DFT results

A-La2O3, Si–vacancy complex (SiLa–VLa); DFT-HSE06 (remark: the host may rearrange around Si_La–v_La(-4); Si_La–v_La(-4) may not be converged; Si_La–v_La can rearrange into a lower defect); complex binding energy (positive = bound) for (Si_La–V_La)^{4-} from Si_La^{-} + V_La^{3-}: 0.27 eV